Simulation summary

r²SCAN run on LaAgGe2S6 (C2/c) finished: bulk modulus of elasticity = 26.9 GPa
r²SCAN run on O₁₀PbSiTeZn₄ (Pnma) finished: bulk modulus of elasticity = 116 GPa
r²SCAN run on AlNb₃O₂₄P₆ (R3) finished: bulk modulus of elasticity = 81.5 GPa
r²SCAN run on CdF₇TlZr (Cmcm) finished: bulk modulus of elasticity = 64.3 GPa
r²SCAN run on Ba₂LuO₆Ta (Fm-3m) finished: bulk modulus of elasticity = 157 GPa
r²SCAN run on Ag2S2O7 (P-1) finished: bulk modulus of elasticity = 37.8 GPa
r²SCAN run on O₁₀SnTi₄ (P-1) finished: bulk modulus of elasticity = 195 GPa